Simulation summary

Crystal  Symmetry  System  Method  Remark  Result
Ag3As2  P4/mmm, No. 123  -  r²SCAN+rVV10  -  formation energy 0.1 eV atom⁻¹
ordered Mg0.5Cd0.5Te  Cm, No. 8  (010)-oriented surface, 9.2 Å thick film  DFT-PBEsol  -  surface EA 3.6 eV
Ni8Sn  I4/mmm, No. 139  -  DFT-r2SCAN  -  net magnetic moment μ 0.5 μB/atom
cubic BaO3Sn  -  (210)-oriented surface, terminated by a half layer of BaO, with SnO2 beneath  DFT-r2SCAN  -  outward displacement of the outermost Ba atoms relative to the slab centre -0.18 Å; outward displacement of the outermost O atoms relative to the slab centre -0.08 Å
Sc11TiO16  I4/mmm  -  DFT-r2SCAN  the magnetic order is undecided  highest magnetic moment on any atom 0.48 μ_B; magnetic polarization J 0.01 T; modulus of the electron spin polarization P(EF) 43 %
C18H18N2  P-1  -  r²SCAN+rVV10  -  calculated smallest valence-to-conduction band separation at the same k-point 2.67 eV
Ga4Nb2Ti  I4/mmm, No. 139  neutral titanium-site vacancy, calculated in a cell of 28 atoms  DFT-PBEsol  -  electronic density of states near the Fermi level (within about 0.4 eV) 0.475 states/eV per atom
Sb on top of BeTe(110)  -  -  r²SCAN with HSE06 band edges  this method failed a lab check: a barrier's change between two contacts on one III–V crystal; this method failed a lab check: a barrier's change between two nitrides or other such compounds on Si or Ge  barrier height ΦBn 1.73 eV; barrier height ΦBp 0.677 eV
ordered ZnSe0.4Te0.6  Imm2, No. 44  (100)-oriented surface, 6.3 Å thick film  DFT (LDA)  -  calculated lowest direct bandgap 2.011 eV
Lu2ZnSb  Amm2  -  PET-OMAD-S (machine-learned potential)  -  formation energy -0.6 eV atom⁻¹
Cl6FeZr  C2/c, No. 15  -  r²SCAN+U+rVV10  -  electron effective mass along a 6.4 m_0; electron mass parallel to the b-axis 8.6 m_0
Sc6RhAu5  Cmmm  -  DFT-r2SCAN  -  reflectance (λ = 450 nm) 29 %; reflectance (λ = 550 nm) 29 %; reflectance (λ = 633 nm) 51 %; reflectance (λ = 650 nm) 54 %
BiK2O6Pa  P23, No. 195  neutral oxygen-site vacancy, O-rich  DFT-r2SCAN  -  energy of formation 1.8 eV
InO6Y3  Cmc2_1, No. 36  -  DFT-r2SCAN  signs depend on the cell's orientation  ionic part of the EO coefficient r23 4.83 pm/V; ionic part of the EO coefficient r33 3.35 pm/V; ionic part of the EO coefficient r13 -1.47 pm/V; ionic part of the EO coefficient r51 -0.35 pm/V; ionic part of the EO coefficient r42 0.00 pm/V
wolframite-type ScTaO4  P2/c  -  DFT-HSE06  -  calculated energy gap 5.8 eV
HfRh4Zn3  P4/mmm, No. 123  -  DFT-r2SCAN  -  average Hf Bader charge 1.74 e; average Rh Bader charge -0.72 e; average Zn Bader charge 0.38 e